Computed values

formula  space group  case  method  remark  result
trigonal Rh$_{2}$Al$_{4}$O$_{9}$  No. 165  -  r²SCAN  -  shear modulus μ 143 GPa; Young modulus 361 GPa
orthorhombic Co$_{2}$Tb$_{3}$Ge$_{7}$  No. 65  -  r2SCAN, for the best-conducting or the mean polarisation  above a zero of ε1 at 1.42 eV that is too damped to count  first plasmon energy E$_{p}$ (best-conducting or mean polarisation) 16.57 eV
wolframite-type MnMoO4  P2/c  double counting: following, kelvin: 600  r2SCAN+DMFT at 600 K, paramagnetic  -  paramagnetic DMFT band gap 1.5 eV; largest long-lived local moment along one axis in paramagnetic DMFT 4.74 μB; largest unscreened (instantaneous) local moment along one axis within DMFT 4.77 μB
Sr10CuRu4O20  I4/m  -  r2SCAN+U  -  E$_{f}$ -2.42 eV/atom
monoclinic KVO$_{2}$(SeO$_{4}$)·3H$_{2}$O  No. 4  -  r²SCAN  -  number of electrons in occupied 3p states per K atom 6.0; VBM-referenced center of mass of the occupied K 3p partial DOS -10.46 eV; number of electrons in occupied 3d states per V atom 2.9; VBM-referenced center of mass of the occupied V 3d partial DOS -2.62 eV; number of electrons in occupied 1s states per H atom 0.4; VBM-referenced center of mass of the occupied H 1s partial DOS -6.31 eV
monoclinic HgCu$_{2}$SiSeTe$_{3}$  No. 8  +3% biaxial strain in the (100) plane, other dimensions held  r²SCAN  -  strain energy E$_{s}$ 18.38 meV/atom; average in-plane stress (tensile positive) 3.530 GPa
orthorhombic Ru$_{6}$Nb$_{5}$Ge  No. 71  -  r²SCAN  -  ω$_{p}$ 3.09 eV; rms Fermi velocity ⟨v_F²⟩^(1/2) 2.66 ×10⁵ m/s; product of resistivity and mean free path 15.2 ×10⁻¹⁶ Ω m²; smallest principal plasma frequency 2.53 eV; maximum plasma frequency 3.54 eV; product of resistivity and electron mean free path along the most favourable axis 12.2 ×10⁻¹⁶ Ω m²
cubic Rh$_{3}$ScC  No. 221  -  r²SCAN  -  absolute Raman scattering efficiency of the strongest line 0 ×10⁻⁹ per cm per sr; Raman efficiency summed over all modes 0 ×10⁻⁹ per cm per sr